First-principles data

| compound | space group | system | method | result | experiment |
|---|---|---|---|---|---|
| β-Si3N4 | - | - | r2SCAN, averaged at 300 K | direction-averaged hole mass 1.10 m_e | - |
| rhombohedral KNbO3 | - | ε_biax = -2.25% in the (0001) plane, all other strains zero | RPBE | ΔE vs. the undeformed cell 11.39 meV atom⁻¹; avg. in-plane stress (+ = tension) -5.553 GPa | - |
| AuPb2 | Pa-3 | - | r2SCAN | theoretical density 11.94 g/cm^3; formation energy ΔEcp relative to the most competing phases 62 meV atom⁻¹; cohesive energy of the solid 3.04 eV per atom; electronic density of states at the Fermi level N(EF) 0.58 per eV per atom | - |
| ZnO | - | +2% biaxial strain parallel to (0001) | AM05 | electron band mass 0.14 m_e | unstrained ZnO (hexagonal (C6v), P63mc): electron mass 0.28 m_e (single crystal) |
| RuOsAl2 | P4/mmm | - | PBEsol | theoretical density 10.76 g/cm^3; mean NN distance 2.586 Å; average distance from Os to its 8 nearest neighbors 2.586 Å; average distance from Ru to its 8 nearest neighbors 2.586 Å | - |
| D03 Ta3W | Fm-3m | - | LDA | average volume per atom 16.5 Å³/atom | - |
| LiBa2TcO6 | Fm-3m | - | HSE06 | calculated E_gap 2.25 eV | - |
| rutile-type RuO2 | - | - | PBE | DOS within ~0.2 eV of EF 0.555 states/eV per atom | - |